formula; symmetry; method; energy of formation [eV per atom]
Zr4Ni3Pt; No. 25; r2SCAN meta-GGA; -0.6